Formula	Space group	Case	Functional	Remark	Threshold energy hν for an absorption coefficient of 1 per micron [eV]
Y2CS	R-3m	gap: HSE06, wavelength: 589, thickness: 500	r2SCAN with independent particles and HSE06's gap, where absorption reaches 1 per μm	by direct transitions alone, 0.31 eV above the indirect gap	0.74
KB3S5	P1, No. 1	gap: G0W0, wavelength: 589, thickness: 500	r2SCAN+rVV10 with independent particles and G0W0's gap, where absorption reaches 1 per μm	-	4.38
Mg2AsI6Br	P-1, No. 2	-	r2SCAN with independent particles and HSE06's gap, where absorption reaches 1 per μm	-	3.37
ZnBe2Se3	Cmc21	-	an independent-particle absorption spectrum (r2SCAN+rVV10, shifted to G0W0's gap)	by direct transitions alone, 0.16 eV above the indirect gap	4.75
Ca11Li2Si4S14	P-3m1, No. 164	-	r2SCAN+rVV10 with independent particles and HSE06's gap, where absorption reaches 1 per μm	-	1.66